{"compound": "Cs2Pb2Si4O11", "space_group": "Fmm2", "method": "DFT (r2SCAN)", "cell volume V [Å³]": 1427, "number of atoms in the cell": 76}
{"compound": "cadmium dichloride", "space_group": "P4₂/nmc, no. 137", "method": "DFT-LDA", "remark": "doubtful: it relaxed to a cell whose proportions differ from the given one's by over 8%", "unit cell volume (6 atoms) [Å³]": 132.3}
{"compound": "V2Te9", "space_group": "C2/c", "method": "r²SCAN+D3(BJ)", "volume of the unit cell [Å³]": 1354, "number of formula units Z": 4}
{"compound": "calcium silicofluoride", "space_group": "R3̄, no. 148", "method": "PET-MAD-S 1.6 (machine-learned potential)", "unit cell volume (hexagonal axes) [Å³]": 320.5, "number of formula units Z": 3}
{"compound": "Mg4ZnS5", "space_group": "I-4m2", "method": "r²SCAN+rVV10", "cell volume (20 atoms) [Å³]": 437.0, "volume per atom [Å³]": 21.85}
{"compound": "CoCm₇Cl₁₂", "space_group": "R3̄, no. 148", "method": "r²SCAN+U+rVV10", "conventional cell volume (hexagonal axes, 60 atoms) [Å³]": 1766}
{"compound": "ReMnIr₂", "space_group": "P4/mmm, no. 123", "method": "DFT (r2SCAN)", "cell volume [Å³]": 56.76, "number of formula units Z": 1}
{"compound": "In2AlGa2As5", "space_group": "P1", "method": "DFT (PBEsol)", "volume of the conventional unit cell [Å³]": 247.8, "number of atoms in the cell": 10, "volume per atom [Å³]": 24.78}
{"compound": "manganic chloride", "space_group": "C2/c, no. 15", "method": "r²SCAN+U+rVV10", "conventional cell volume [Å³]": 344.5, "number of formula units Z": 4}
{"compound": "HfTiGe2O8", "space_group": "Imm2", "method": "PET-OMat-S (machine-learned potential)", "conventional cell volume [Å³]": 258.6, "number of formula units Z": 2, "volume per atom [Å³]": 10.77}
{"compound": "Mg₂Ge₃O₈", "space_group": "P4₃32, no. 212", "method": "DFT (r2SCAN)", "volume of the conventional unit cell (52 atoms) [Å³]": 562.6}
{"compound": "SrPt₂Au₃", "space_group": "P6/mmm, no. 191", "method": "r²SCAN+SOC", "unit cell volume (6 atoms) [Å³]": 120.7}
{"compound": "MgTi₁₁O₂₀", "space_group": "Cm, no. 8", "method": "r²SCAN+U", "unit cell volume (64 atoms) [Å³]": 752.0, "volume per atom [Å³]": 11.75}
{"compound": "CaY₃Sc₄Te₈", "space_group": "R3̄m, no. 166", "method": "DFT (r2SCAN)", "unit cell volume (hexagonal axes) [Å³]": 1326, "number of atoms in the cell": 48}
{"compound": "CuMn2F6", "space_group": "C2", "method": "DFT (r2SCAN)", "unit cell volume [Å³]": 661.5, "number of formula units Z": 6}
{"compound": "Ti₆BAs₂", "space_group": "P6̄2m, no. 189", "method": "OFR2", "conventional cell volume [Å³]": 131.6, "number of formula units Z": 1}
{"compound": "K₂Na₂HgAs₂", "space_group": "R3̄m, no. 166", "method": "PBEsol+SOC", "cell volume (hexagonal axes, Z = 3) [Å³]": 687.2}
{"compound": "Ga3Sb2As", "space_group": "I-4m2", "method": "DFT (PBEsol)", "cell volume (Z = 2) [Å³]": 319.0}
{"compound": "Pd2CuH2", "space_group": "I4/mmm", "method": "DFT (r2SCAN)", "cell volume [Å³]": 94.00, "number of atoms in the cell": 10}
{"compound": "La₂AlWN₅", "space_group": "Ima2, no. 46", "method": "r²SCAN+rVV10", "cell volume V (36 atoms) [Å³]": 484.9, "volume per atom [Å³]": 13.47}
{"compound": "CaPtWO₆", "space_group": "P312, no. 149", "method": "DFT (r2SCAN)", "unit cell volume (Z = 1) [Å³]": 116.9, "volume per atom [Å³]": 12.99}
{"compound": "LaNi₂SiN", "space_group": "Cmcm, no. 63", "method": "DFT (r2SCAN)", "conventional cell volume [Å³]": 281.1, "number of atoms in the cell": 20, "volume per atom [Å³]": 14.06}
{"compound": "magnesium dibromide", "space_group": "P3̄m1, no. 164", "method": "r²SCAN+rVV10", "unit-cell volume (Z = 1) [Å³]": 79.47}
{"compound": "MgNi₃B₂", "space_group": "P6₂22, no. 180", "method": "DFT (r2SCAN)", "cell volume V (Z = 3) [Å³]": 176.6}
{"compound": "ZrNiGe2", "space_group": "Pmc21", "method": "PET-OMat-S (machine-learned potential)", "unit cell volume (Z = 2) [Å³]": 133.5}
{"compound": "BaSrZnP₂", "space_group": "Cmc2₁, no. 36", "method": "r²SCAN+rVV10", "unit cell volume (Z = 4) [Å³]": 530.4, "volume per atom [Å³]": 26.52}
{"compound": "CsPt2Ge", "space_group": "R-3m", "method": "DFT (PBE)", "volume of the conventional unit cell (hexagonal axes, Z = 3) [Å³]": 335.8}
{"compound": "La₄Au₃Li", "space_group": "P4/mmm, no. 123", "method": "DFT (r2SCAN)", "unit cell volume [Å³]": 222.3, "number of formula units Z": 1, "volume per atom [Å³]": 27.79}
{"compound": "RuNiAl₂", "space_group": "P4/mmm, no. 123", "method": "PET-OMat-S (machine-learned potential)", "cell volume V [Å³]": 51.46, "number of atoms in the cell": 4}
{"compound": "Li3In3RhO8", "space_group": "R-3m", "method": "DFT (r2SCAN)", "unit cell volume (hexagonal axes) [Å³]": 508.0, "number of atoms in the cell": 45}
{"compound": "Ag₂Ga₂TeS₃", "space_group": "C2, no. 5", "method": "DFT (PBEsol)", "unit cell volume [Å³]": 366.4, "number of formula units Z": 2}
{"compound": "Pt6Pd5Si", "space_group": "Cmmm", "method": "PET-OMat-S (machine-learned potential)", "unit cell volume [Å³]": 363.8, "number of formula units Z": 2}